Computed values

glassy Zr0.79Si0.21 was studied in r2SCAN meta-GGA (remark: a learned potential made the glass), where its density ρ equals 6.11 g/cm3.
In the lab, Cu2MgSiS4 (Pmn21) shows a density of 3.392 g/cm³ (orthorhombic, from X-ray cell). Within r²SCAN+U, wurtz-stannite Cu2MgSiS4 is found to have a density ρ of 3.39 g/cm3.
tetragonal ScRhP (space group P4/nmm) was studied in r2SCAN meta-GGA, where its density ρ equals 6.33 g/cm3, its E_hull (compound itself excluded from the hull) equals 153 meV/atom, its crystal binding energy relative to isolated atoms equals 5.53 eV per atom and its N(E_F) equals 0.69 per eV per atom.
Within DFT (PBEsol), Sr2NdRuO6 (space group Fm-3m) (remark: doubtful) is found to have a density ρ of 6.191 g/cm3, a mean nearest-neighbor separation of 2.160 Å, an a-axis length of 8.214 Å and an average of the 12 shortest interatomic distances from the Sr site of 2.906 Å.
Within r2SCAN meta-GGA, triclinic SrMgCr(PO4)2 (space group P-1) is found to have a density ρ of 3.82 g/cm3, an E_hull (compound itself excluded from the hull) of 53 meV/atom and a crystal binding energy relative to isolated atoms of 5.55 eV per atom.
Within r2SCAN meta-GGA, tetragonal BaPb2SrO4 (space group P4/mmm) is found to have a density ρ of 7.909 g/cm3, a mean nearest-neighbor separation of 2.630 Å, an a-axis length of 5.299 Å, a c of 5.259 Å, an average distance d_avg from Ba to the 6 nearest atoms of 2.643 Å and an average distance d_avg from Pb to the 6 nearest atoms of 2.643 Å.
Zr2CuRh (space group Cmmm) (1 + 1 superlattice) was studied in DFT (PBEsol), where its density ρ equals 8.512 g/cm3, its mean nearest-neighbor separation equals 2.800 Å, its a-axis length equals 6.554 Å, its b equals 6.557 Å, its c equals 6.335 Å and its average distance d_avg from Rh to the 13 nearest atoms equals 2.972 Å.
Within r2SCAN meta-GGA, monoclinic La2HgS4 (space group C2/m) is found to have a density ρ of 4.98 g/cm3, an E_hull (compound itself excluded from the hull) of 13 meV/atom and a crystal binding energy relative to isolated atoms of 4.73 eV per atom.
orthorhombic Sc2ZnS (space group Cmcm) was studied in r2SCAN meta-GGA, where its density ρ equals 4.21 g/cm3, its E_hull (compound itself excluded from the hull) equals 21 meV/atom, its crystal binding energy relative to isolated atoms equals 4.36 eV per atom and its N(E_F) equals 0.58 per eV per atom.
orthorhombic NiPt3O6 (space group Cmmm) was studied in r²SCAN+U, where its density ρ equals 11.01 g/cm3 and its E_hull (compound itself excluded from the hull) equals -21 meV/atom.
orthorhombic Y2HfCu4Ge4 (space group Imm2) was studied in r2SCAN meta-GGA, where its density ρ equals 8.13 g/cm3, its E_hull (compound itself excluded from the hull) equals 24 meV/atom, its crystal binding energy relative to isolated atoms equals 4.75 eV per atom and its N(E_F) equals 0.18 per eV per atom.
hafnium yttrium aluminum oxynitride glass (Y/(Hf+Y+Al) = 0.22, Al/(Hf+Y+Al) = 0.18, N/(N+O) = 0.2) was studied in r²SCAN+rVV10 (remark: a learned potential made the glass), where its density ρ equals 7.684 g/cm3, its elastic modulus (E) equals 144.269 GPa, its avg. CN of cations equals 5.794, its avg. bond length equals 2.127 Å and its ΔE_f equals -3.233 eV per atom.
orthorhombic InAsSe (space group Pnma) was studied in rev-vdW-DF2, where its density ρ equals 5.54 g/cm3.
Ti0.68Nb0.32O2.16 glass was studied in r²SCAN+rVV10 (remark: a learned potential made the glass), where its density ρ equals 4.122 g/cm3, its elastic modulus (E) equals 104.683 GPa, its avg. CN of cations equals 5.638, its avg. bond length equals 1.944 Å and its ΔE_f equals -3.126 eV per atom.
hexagonal Zr6WTe2 (space group P-62m) was studied in r2SCAN meta-GGA, where its density ρ equals 8.24 g/cm3.
Within r2SCAN meta-GGA, Na2ZnO2 (space group P21/c) is found to have a density ρ of 3.68 g/cm3, an E_hull (compound itself excluded from the hull) of -4 meV/atom and a crystal binding energy relative to isolated atoms of 3.40 eV per atom.